Within r²SCAN, Hf4Ir3Mo in #139 (remark: metallic, and in good metals electrons carry most of the heat) is found to have a B/G of 2.35, a longitudinal sound velocity vL of 4.48 km s⁻¹, a S-wave velocity VS of 2.34 km s⁻¹, a Debye-averaged speed of sound of 2.61 km s⁻¹, a θ_Debye of 300 K and a minimum lattice thermal conductivity κ_min of 0.76 W/mK.

HfO2 with a CaSn metal gate was studied in r²SCAN (remark: a learned potential made the glass; this method failed a lab check: effective work function on HfO₂), where its effective work function equals 3.296 eV.

Within r²SCAN+SOC, AgB2Cl8Rb in #148 is found to have an electronic band gap at the r2SCAN+SOC level of 4.69 eV.

C_O in O5V2 in #9 (Wyck. 4a, frac. coords. 0.39 0.24 0.61, most defect-favoring growth limit) was studied in r²SCAN with HSE06 band edges (remark: further charges may be stable), where its defect formation energy ΔHD,q (q = +4, EF = EV) equals -4.92 eV and its defect formation energy ΔHD,q (q = +3, EF = EV) equals -2.73 eV.

Within r²SCAN+rVV10, Al5AuTe8 in #111 (at a temperature of 300 K) is found to have a median vg (heat carriers, highest-κ direction) of 1.0 km s⁻¹ and a median τph (heat carriers, highest-κ direction) of 7.4 ps.

Within r²SCAN on a learned potential's paths, interstitial B (B_i) diffusion in B2Ta in #141 (path: the easiest) is found to have an E_mig of 0.30 eV.

double perovskite La2MgO6Ti was studied in r²SCAN, where its electron effective mass equals 3.10 m_0.

Ba3Mn2O9W in #164 was studied in r²SCAN+U, where its d ln M/d ln V equals 0.33 and its bulk modulus equals 142 GPa.

Within r²SCAN+U+rVV10, Cu2F8Pd in #12 is found to have a nearest-neighbour bond length d(Cu–F) of 1.85 Å and a nearest-neighbour bond length d(Pd–F) of 1.92 Å.

P-3m1 AgScSe2(0001) on I-42d CuAlSe2(101) was studied in r²SCAN+rVV10, where its W_sep equals 0.774 J m-2, its shortest distance across the interface equals 2.33 Å and its interface dipole barrier equals -0.730 eV.

Within HSEsol, PuNTe in P4/nmm is found to have a largest atomic spin magnetic moment of 3.803 Bohr magnetons.

CdCs5F15Ni4 in #194 was studied in r²SCAN+U, where its nearest-neighbour bond length d(Ni–F) equals 2.00 Å, its nearest-neighbour bond length d(Cd–F) equals 2.25 Å and its nearest-neighbour bond length d(Cs–F) equals 3.05 Å.